According to r2SCAN, Pr$_2$InH$_2$ (I4/mmm, tetragonal) has a cell volume of 203.6 Å³ and a number of atoms in the cell of 10. At the HSE06 level, Sr9P5N12 (C2/m) shows a volume of the conventional unit cell (104 atoms) of 1661 Å³ and a volume per atom of 15.97 Å³. According to PBEsol, Ca$_2$Pt$_2$CoNiP$_4$ (C222, orthorhombic) has a conventional cell volume of 302.6 Å³, a number of formula units Z of 2 and a volume per atom of 15.13 Å³. At the PET-OMat-S (machine-learned potential) level, BaSrIrNiO6 (F-43m) shows a unit cell volume of 524.3 Å³ and a number of formula units Z of 4.